HSE06 gives Sn<sub>2</sub>NbVO<sub>8</sub>F<sub>2</sub> [Cm] a mean distance from the Sn site to its 8 nearest neighbours of 2.397 Å.